Ir by Eliashberg theory (on r2SCAN's linear response, with PBEsol's spin-orbit correction) => product λ⟨ω²⟩ of EPC constant and mean square phonon frequency in r2SCAN, with any SOC correction 147 meV², electron-phonon-coupling-weighted log-average phonon energy 17.9 meV
CaPdO2 (P42/m) by a learned potential, on a structure that the potential relaxed and DFT didn't => volume of the MLFF-optimized structure without DFT optimization 13.86 Å³/atom, MLIP formation energy (MLIP-relaxed structure, no DFT relaxation) -1.835 eV atom⁻¹, MLIP energy above competing phases (MLIP-relaxed structure, no DFT relaxation) 166 meV/atom
Pd12Au6In (R-3) by r2SCAN meta-GGA => electronic DOS at the Fermi energy 0.76 per eV per atom
BaHgSe₂ (Pmc2₁, no. 26) by r2SCAN+rVV10 => bulk modulus divided by modulus of rigidity 2.15, speed of sound (longitudinal) 3.01 km/s, shear wave velocity 1.61 km/s, mean sound velocity vm 1.80 km/s, Debye temperature 171 K, glass limit of κ_lat 0.35 W m⁻¹ K⁻¹
La₄Ni₃Al₁₆ (P4/mmm, no. 123) by r2SCAN meta-GGA => volume per atom 19.0 Å³/atom
HgAs₂S₄ (C2/m, no. 12) by r2SCAN+rVV10 => in-plane electron effective mass 0.41 m0, electron effective mass mn* (density of states) 0.43 m0, conduction-band effective DOS at 300 K 7.1e+18 per cm³, ΔE to next CB 0.31 eV, valence-band hole effective mass 1.1 m0, hole effective mass parallel to the layers 0.76 m0
orthorhombic BeSiN2 (Pna21) by r2SCAN meta-GGA => ρ 3.24 g/cm³, cohesive energy of the solid 5.91 eV atom⁻¹ [expt.: density 3.24 g/cm³ (298 K, X-ray)]
LaY₂GaC (P4/mmm, no. 123) by r2SCAN meta-GGA => bulk modulus B0 71 GPa